DFT results

compound, space group, theory, DOS at the Fermi level [per eV per atom]
cubic GaRh2Zr, "Fm-3m, #225", r2SCAN, 0.79